Computed values

Q: What does HSE06 give for a La dopant on a Gd site (La_Gd) in GdH2O2Cl (P2_1/m, No. 11) (1 in every 4 substituted)?
A: The computed largest energy gap near the Fermi level is 6.210 eV, the computed energy gap between occupied and unoccupied states is 6.210 eV, the total magnetic moment per cell is 21 μB and the maximum local spin moment is 6.950 μB.

Q: What does HSE06+D3(BJ) give for a neutral In-on-Ga antisite (next to 1 In and 3 S) in In3GaSe2S2 (Pm) (32-atom cell)?
A: The computed largest energy gap near the Fermi level is 1.496 eV and the computed energy gap between occupied and unoccupied states is 1.496 eV.